First-principles data

formula & symmetry & system & method & remark & result \\
\hline
CsSb2I7 & Fmm2, orthorhombic & - & r2SCAN+rVV10 & - & net magnetization 0.0 μ_B/atom \\
SnBiBS4 & P21, monoclinic & tin-on-bismuth antisite defect (Sn_{Bi}) & r2SCAN+rVV10 with HSE06 band edges & further charges may be stable & acceptor ionization energy (−1/0) 0.40 eV; (−1/0) level's depth below the conduction band minimum 1.66 eV \\